Computed values

Compound; Space group; Theory; Result
monoclinic ordered TaAs0.5P0.5; Pc; PET-OMat-S (machine-learned potential); unit cell volume (8 atoms) 134.0 Å³
monoclinic Co2Zr3; C2/m; r2SCAN; unit cell volume (20 atoms) 359.0 Å³
rhombohedral Cd4HgS2Se3; R3m; PBEsol+D3; "unit cell volume (hexagonal axes, 30 atoms) 797.2 Å³; volume per atom 26.57 Å³"
orthorhombic Y2GeO5 (yttrium oxyorthogermanate); Cmc21; MACE-MPA-0 (machine-learned potential); "unit cell volume 453.6 Å³; number of atoms in the cell 32; volume per atom 14.17 Å³"
HfPd8; I4/mmm; PBEsol; "unit cell volume 269.6 Å³; number of formula units Z 2"
ScCr6GaGe5; Pm; r2SCAN; unit cell volume (Z = 1) 198.8 Å³
orthorhombic Ge4S2SeTe; Pmmm; r2SCAN; "unit cell volume 177.1 Å³; number of formula units Z 1"
SnSi3O8; Pmm2; PBE; "unit cell volume (24 atoms) 220.0 Å³; volume per atom 9.165 Å³"
orthorhombic PbSnRu; Ima2; OFR2; unit cell volume (12 atoms) 244.0 Å³
SrCaMg2Ni; P4/mmm; r2SCAN; "unit cell volume (5 atoms) 138.8 Å³; volume per atom 27.77 Å³"
cubic SnMg4SiO8; F-43m; r2SCAN; "unit cell volume 579.7 Å³; number of atoms in the cell 56; volume per atom 10.35 Å³"
cubic AlRu2Mo; Fm-3m; SevenNet-l3i5 (machine-learned potential); unit cell volume (Z = 4) 229.3 Å³
orthorhombic BaMgF4 (barium magnesium fluoride); Cmc21; revPBE+D3; "unit cell volume 363.8 Å³; number of atoms in the cell 24; volume per atom 15.16 Å³"
rhombohedral SnZnPb2Te4; R-3m; MACE-MPA-0 (machine-learned potential); "unit cell volume (hexagonal axes, 24 atoms) 758.7 Å³; volume per atom 31.61 Å³"
tetragonal Zn5SSe4; I-4m2; PBEsol; "unit cell volume 435.0 Å³; number of formula units Z 2; volume per atom 21.75 Å³"
tetragonal Al3Co2Ta; P4/mmm; r2SCAN; "unit cell volume 77.76 Å³; number of formula units Z 1; volume per atom 12.96 Å³"